First-principles data

We ran r2SCAN on a self-trapped hole in AgAlO2 (space group Pna21) and found that its energy gain upon self-trapping is 0.63 eV, its height of the level above the top of the valence band is 1.81 eV, its energy cost of the lattice distortion is 1.18 eV and its activation energy for hopping is 0.30 eV.

We ran r2SCAN on a self-trapped hole (STH) in clinoenstatite-type MgGeO₃ and found that its energy gain upon self-trapping is 0.70 eV, its height of the level above the top of the valence band is 2.00 eV and its energy cost of the lattice distortion is 1.30 eV.

When an excess electron self-trapped as a small polaron in GaAs is calculated with r2SCAN (remark: no self-trapped carrier was found), the energy gain upon self-trapping is 0.00 eV.

When a self-trapped hole (STH) in trigonal HfMo₂O₈ (space group P3̄1c) is calculated with r2SCAN+rVV10, the energy gain upon self-trapping is 0.95 eV, the height of the level above the top of the valence band is 2.38 eV and the energy cost of the lattice distortion is 1.43 eV.